formula, symmetry, method, result
monoclinic InAu2Pd6, #12, r2SCAN, resistivity–mean free path product along the worst axis 16.7 ×10⁻¹⁶ Ω m²
tetragonal W3Ti, #123, r2SCAN, resistivity–mean free path product along the worst axis 6.80 ×10⁻¹⁶ Ω m²
rhombohedral Zn9Sr2Ba, #166, r2SCAN, resistivity–mean free path product along the worst axis 21.6 ×10⁻¹⁶ Ω m²
hexagonal Sn2Zn3PtPd, #194, r2SCAN, resistivity–mean free path product along the worst axis 21.8 ×10⁻¹⁶ Ω m²
monoclinic AuHgTlTe2, #13, r2SCAN+rVV10, resistivity–mean free path product along the worst axis 786 ×10⁻¹⁶ Ω m²
tetragonal In4Mg15Ca, #123, r2SCAN, resistivity–mean free path product along the worst axis 17.6 ×10⁻¹⁶ Ω m²
tetragonal Au4CuSr2Ge3, #115, r2SCAN, resistivity–mean free path product along the worst axis 29.4 ×10⁻¹⁶ Ω m²
triclinic CuIr2Ni2, #2, r2SCAN, resistivity–mean free path product along the worst axis 21.3 ×10⁻¹⁶ Ω m²
MgPd6Pt, P4/mmm, r2SCAN, resistivity–mean free path product along the worst axis 8.94 ×10⁻¹⁶ Ω m²; spin polarization P of the electric current 8 %
orthorhombic LaGeSi, #71, r2SCAN, resistivity–mean free path product along the worst axis 27.7 ×10⁻¹⁶ Ω m²
Zr3TiAs2, Immm, r2SCAN, resistivity–mean free path product along the worst axis 47.0 ×10⁻¹⁶ Ω m²
Pd12PtBi3, P4/mmm, r2SCAN, resistivity–mean free path product along the worst axis 50.6 ×10⁻¹⁶ Ω m²
rhombohedral ZrHf2Sc, #160, r2SCAN, resistivity–mean free path product along the worst axis 17.5 ×10⁻¹⁶ Ω m²
Mg2Ir2Al, Immm, r2SCAN, resistivity–mean free path product along the worst axis 22.3 ×10⁻¹⁶ Ω m²
monoclinic In7Ir4Ca3, #12, r2SCAN, resistivity–mean free path product along the worst axis 32.8 ×10⁻¹⁶ Ω m²
Mg3Zr13, Amm2, r2SCAN, resistivity–mean free path product along the worst axis 56.0 ×10⁻¹⁶ Ω m²
tetragonal PdRu2La3, #123, r2SCAN, resistivity–mean free path product along the worst axis 62.1 ×10⁻¹⁶ Ω m²
Rh2Al8Si, C2/m, r2SCAN, resistivity–mean free path product along the worst axis 24.5 ×10⁻¹⁶ Ω m²
monoclinic CuNa2Sb2, #12, r2SCAN+rVV10, resistivity–mean free path product along the worst axis 52.8 ×10⁻¹⁶ Ω m²
Sc2RuGe2, C2/m, r2SCAN, resistivity–mean free path product along the worst axis 49.4 ×10⁻¹⁶ Ω m²
rhombohedral gold, #166, r2SCAN, resistivity–mean free path product along the worst axis 8.58 ×10⁻¹⁶ Ω m²
tetragonal IrNiZr4, #97, r2SCAN, resistivity–mean free path product along the worst axis 16.0 ×10⁻¹⁶ Ω m²
tetragonal ordered Mg0.25Zn0.75Cu, #123, r2SCAN, resistivity–mean free path product along the worst axis 8.58 ×10⁻¹⁶ Ω m²
tetragonal Cu4Y2Ge3Si, #115, r2SCAN, resistivity–mean free path product along the worst axis 18.2 ×10⁻¹⁶ Ω m²
FeRh3Ga4, P4/mmm, r2SCAN, resistivity–mean free path product along the worst axis 26.3 ×10⁻¹⁶ Ω m²
Y2Nb4In3C3, C2/c, r2SCAN, resistivity–mean free path product along the worst axis 43.0 ×10⁻¹⁶ Ω m²
Ca2Ir5Ga4, Fmmm, r2SCAN, resistivity–mean free path product along the worst axis 34.3 ×10⁻¹⁶ Ω m²
tetragonal Mn2UGe2, #139, r2SCAN, resistivity–mean free path product along the worst axis 33.4 ×10⁻¹⁶ Ω m²
NbNi2Te2Se, P21/m, r2SCAN+rVV10, resistivity–mean free path product along the worst axis 283 ×10⁻¹⁶ Ω m²
TiVAs, Pnma, r2SCAN, resistivity–mean free path product along the worst axis 26.6 ×10⁻¹⁶ Ω m²
orthorhombic Ga5La3, #63, r2SCAN, resistivity–mean free path product along the worst axis 52.9 ×10⁻¹⁶ Ω m²
tetragonal FeCrLaP2, #119, r2SCAN, resistivity–mean free path product along the worst axis 45.2 ×10⁻¹⁶ Ω m²; spin polarization P of the electric current 15 %